First-principles data

[r2SCAN+rVV10] MnPo₂ [R3̄m]: volume of the unit cell (hexagonal axes, Z = 3) = 264.2 Å³, volume per atom = 29.35 Å³